Simulation summary

When KIn4As3 (space group P-3m1) (start: HSE06) is calculated with G0W0 from HSE06 with spin-orbit coupling, the G₀W₀ margin of the topological class is 0.16 eV, the E_inv (G0W0, negative for inverted bands) is -0.16 eV and the lasting inversion energy from one-shot GW is -0.16 eV.
We ran G0W0 from HSE06 with spin-orbit coupling on Hg4Cd4PoTe7 (space group F-43m, no. 216) (start: HSE06) and found that its G₀W₀ margin of the topological class is 0.24 eV and its E_inv (G0W0, negative for inverted bands) is 0.24 eV.